Computed values

At the r2SCAN level, Ti₄Mo₃ in Cm, no. 8 shows a cell volume V (Z = 2) of 226.2 Å³.
According to r2SCAN, HfV2C in Cmmm has a cell volume V (8 atoms) of 108.5 Å³.
According to HSE06, Cd₃ZnS₃Se in Pmm2, no. 25 has a cell volume V of 198.6 Å³, a number of formula units Z of 1 and a volume per atom of 24.82 Å³.
At the PBEsol level, RhPd₈ in I4/mmm, no. 139 shows a cell volume V (Z = 2) of 259.8 Å³ and a volume per atom of 14.43 Å³.
According to r2SCAN+D4, Ge₃I₄Br₂ in C2/m, no. 12 has a cell volume V (Z = 2) of 621.2 Å³.
At the MACE-MPA-0 (machine-learned potential) level, K₂TeO₄ in I4/mmm, no. 139 shows a cell volume V (Z = 2) of 225.7 Å³.
At the PET-OMAD-S (machine-learned potential) level, wurtzite InSb in P63mc shows a cell volume V of 138.4 Å³ and a number of atoms in the cell of 4.
At the OFR2 level, Hf₂TiN in P6₃/mmc, no. 194 shows a cell volume V of 127.0 Å³, a number of formula units Z of 2 and a volume per atom of 15.87 Å³.
According to PBEsol, CaSn in Cmmm, no. 65 has a cell volume V of 215.6 Å³ and a number of formula units Z of 4.
According to PBEsol, cubic inverse perovskite Ca₃SiO has a cell volume V of 101.7 Å³ and a number of formula units Z of 1.
At the HSE06 level, Ba₆HfO₈ in Fm3̄m, no. 225 shows a cell volume V (Z = 4) of 1239 Å³.
At the HSE06 level, HfTaPt₁₀ in C2/m, no. 12 shows a cell volume V of 374.6 Å³, a number of atoms in the cell of 24 and a volume per atom of 15.61 Å³.
According to WC, Au₂O₃I in R3̄m, no. 166 has a cell volume V (hexagonal axes) of 610.6 Å³ and a number of formula units Z of 6.
According to PBEsol, SbRuF₆ in R3̄, no. 148 has a cell volume V (hexagonal axes) of 362.0 Å³ and a number of formula units Z of 3.
At the PBE level, HfZrNb3CN4 in Imm2 shows a cell volume V (Z = 2) of 227.6 Å³.
According to PBEsol, HfZr₄BN₄ in Cm, no. 8 has a cell volume V (Z = 2) of 243.2 Å³.
According to SevenNet-0 (machine-learned potential), Ca₂LaTaO₆ in R3̄, no. 148 has a cell volume V (hexagonal axes, Z = 3) of 442.1 Å³.
At the r2SCAN level, Mg3(BO3)F3 in P63/m shows a cell volume V of 207.4 Å³ and a number of atoms in the cell of 20.
At the PET-OMat-S (machine-learned potential) level, Ru₂PdNiSi₈ in P2/m, no. 10 shows a cell volume V of 180.1 Å³, a number of atoms in the cell of 12 and a volume per atom of 15.01 Å³.
At the AM05 level, Ru₃MoN₂ in P3m1, no. 156 shows a cell volume V of 66.04 Å³ and a number of formula units Z of 1.
At the PBEsol level, Ti5VC3 in P31m shows a cell volume V of 111.9 Å³ and a number of atoms in the cell of 9.
According to PBEsol, CsAuZnTe₂ in Cmme, no. 67 has a cell volume V of 666.7 Å³ and a number of formula units Z of 4.
According to PBEsol, HfNbO₄ in P4/mmm, no. 123 has a cell volume V (Z = 1) of 61.90 Å³.
According to PBEsol, TiAlAg₂ in Cmcm, no. 63 has a cell volume V (16 atoms) of 259.3 Å³.